Computed values

At the r2SCAN meta-GGA level, TaMn8Ru3 in P3m1 shows an E_f of 0.01 eV per atom.
According to r2SCAN+rVV10, orthorhombic Pt6Ir4AlCo in Amm2, No. 38 (remark: not the ground state; doubtful: it includes the strain energy of another functional's geometry) has an E_f of -0.11 eV per atom.
At the OFR2 level, tongbaite (Cr3C2) shows an E_f of -0.15 eV per atom. Measurements on Cr3C2 (Pnma) find a formation enthalpy of -87.8 kJ/mol (orthorhombic, 298 K).
According to r2SCAN meta-GGA, cubic Ta6PtIn in Pm-3, No. 200 has an E_f of -0.17 eV per atom.
According to DFT (PBEsol), tetragonal MnFeAu4Zn2 in P4/mmm, No. 123 has an E_f of -0.05 eV per atom.
According to r2SCAN meta-GGA, trigonal ordered BaAl0.5Ga1.5O4 in P3, No. 143 has an E_f of -2.65 eV per atom.
At the HSE06 hybrid DFT level, Cd3Zn2S2Te3 in Imm2 shows an E_f of -0.66 eV per atom.
At the r2SCAN meta-GGA level, monoclinic Sm5Ir2O12 in C2/m, No. 12 shows an E_f of -2.82 eV per atom.
According to r2SCAN meta-GGA, cubic ordered Ba0.5Sr0.25Ca0.25 in F-43m, No. 216 has an E_f of 0.01 eV per atom.
At the r2SCAN meta-GGA level, orthorhombic La3MnC3 in Cmcm, No. 63 shows an E_f of -0.20 eV per atom.
According to r2SCAN meta-GGA, monoclinic MgPtO3 in C2/m, No. 12 has an E_f of -1.52 eV per atom.
According to r2SCAN+rVV10, tetragonal Cs3In5F12 in P-4m2, No. 115 (without spin polarization) has an E_f of -2.61 eV per atom.
According to r2SCAN meta-GGA, mullite-type Bi2Ga4O9 has an E_f of -1.84 eV per atom.
At the r2SCAN+rVV10 level, rhombohedral K3Ce3SnSe8 in R-3m, No. 166 shows an E_f of -1.67 eV per atom.
According to r2SCAN meta-GGA, rhombohedral Mg2Pd3Si in R-3m, No. 166 has an E_f of -0.69 eV per atom.
At the r2SCAN+rVV10 level, CoPtPd2Si4 in Pm (remark: doubtful: it includes the strain energy of another functional's geometry) shows an E_f of -0.56 eV per atom.
At the r2SCAN meta-GGA level, monoclinic La2Mg3Ni2In in Cm, No. 8 shows an E_f of -0.33 eV per atom.
At the HSE06 hybrid DFT level, tetragonal Co2NiPd in P4/nmm, No. 129 (remark: doubtful: it includes the strain energy of another functional's geometry) shows an E_f of -0.12 eV per atom.
At the r2SCAN meta-GGA level, SrCu3Se3 in P63/m shows an E_f of -0.74 eV per atom.
At the r2SCAN meta-GGA level, a random mixed crystal of NiZn0.238Sc0.762Sb in F-43m, No. 216 shows an E_f of -0.78 eV per atom.
At the r2SCAN meta-GGA level, LiMgB3C3 in P6322 shows an E_f of -0.28 eV per atom.
At the r2SCAN meta-GGA level, cubic LaYAgZn in F-43m, No. 216 shows an E_f of -0.29 eV per atom.
According to r2SCAN meta-GGA, orthorhombic Zr3Mn in Immm, No. 71 has an E_f of 0.04 eV per atom.
At the vdW-DF-C09 level, orthorhombic GaAl2P2N in Imm2, No. 44 (remark: doubtful: it includes the strain energy of another functional's geometry) shows an E_f of -0.56 eV per atom.
At the DFT-LDA level, cubic Ti4CuTe8 in F-43m, No. 216 (remark: doubtful: it includes the strain energy of another functional's geometry) shows an E_f of -0.59 eV per atom.
According to rSCAN, cubic NbMn4Cd in F-43m, No. 216 (remark: doubtful: it includes the strain energy of another functional's geometry) has an E_f of 0.13 eV per atom.
According to r2SCAN meta-GGA, La3HfPd12 in P4/mmm has an E_f of -0.83 eV per atom.
According to DFT-LDA, Si2Ge3 in R-3m has an E_f of 0.01 eV per atom.
According to r2SCAN meta-GGA, Sr2Rh2Ge in C2/c has an E_f of -0.58 eV per atom.
At the r2SCAN meta-GGA level, monoclinic V2Ga3Al4 in C2/m, No. 12 shows an E_f of -0.19 eV per atom.
According to r2SCAN+rVV10, Ba2Sb3 in Immm has an E_f of -1.02 eV per atom.
At the DFT (PBEsol) level, rhombohedral Mg2LaAu2Ga2 in R-3m, No. 166 shows an E_f of -0.60 eV per atom.